First-principles data

| Crystal | Space group | Method | Remark | Result |
|---|---|---|---|---|
| BaMgSe2 | Cmcm | DFT-PBEsol | - | cell volume V 461.5 Å³; number of formula units Z 4 |
| Na2Mg2AsBi | P4mm, tetragonal | DFT-PBEsol | - | cell volume V (6 atoms) 153.5 Å³; volume per atom 25.59 Å³ |
| cesium trifluoromethanolate | P2_1/c, monoclinic | DFT (r2SCAN) | - | cell volume V 436.3 Å³; number of atoms in the cell 24 |
| NbPtS2Se2 | P2/m, monoclinic | PBE+D3(BJ) | - | cell volume V (6 atoms) 122.4 Å³ |
| SnPb5Se6 | P-31m, trigonal | PET-OMat-S (machine-learned potential) | - | cell volume V (Z = 1) 361.7 Å³ |
| hexagonal alpha-dialuminum trisulfide | - | HSEsol | - | cell volume V (30 atoms) 637.5 Å³; volume per atom 21.25 Å³ |
| NbRu2Zn | Fm-3m, cubic | SCAN | - | cell volume V 230.0 Å³; number of formula units Z 4 |
| nitratine (NaNO3) | R-3c | DFT-PBEsol | - | cell volume V (hexagonal axes) 372.2 Å³; number of atoms in the cell 30 |
| ordered Ta0.5Nb0.5B2 | P6/mmm, hexagonal | DFT-PBE | - | cell volume V (6 atoms) 55.50 Å³ |
| MgAu2HfS4 | P2/m, monoclinic | hybrid DFT (HSE06) | - | cell volume V 181.0 Å³; number of formula units Z 1 |
| In3TiCu2O6 | C2/m, monoclinic | DFT-PBEsol | doubtful | cell volume V (48 atoms) 677.6 Å³ |
| CI6Cl3 | Cm, monoclinic | r2SCAN+D4 | - | cell volume V 1513 Å³; number of atoms in the cell 40 |